Simulation summary

Within PBEsol on HSE06 bands with spin–orbit coupling, argutite (GeO2) (-0.8% [001] uniaxial strain) is found to have an electron mobility at 300 K (mean over directions) of 408.9 cm²/(V s), an electron mobility at 300 K (along the stress) of 505.6 cm²/(V s) and an electron mobility at 300 K (across the stress, on average) of 360.6 cm²/(V s).
Within r2SCAN meta-GGA, Nb2SrO4(010) surface [Pbcm] is found to have a surface semilocal electron affinity of 0.81 eV and a surface semilocal ionisation energy of 2.12 eV.
Bi3Ba6IBr2 [C2/m] (constrained to the Sr6Bi3IBr2 lattice) was studied in r2SCAN meta-GGA, where its mean distance to the nearest neighbour equals 3.359 Å and its mean distance from the Ba site to its 6 nearest neighbours equals 3.400 Å.
Within r2SCAN meta-GGA, Al4Ac3Si6 [P-3m1] is found to have an absorption of a small sphere in water (400 to 700 nm) of 12 μm²/μm³ and an absorption of a small sphere in water (700 to 1350 nm) of 7.2 μm²/μm³.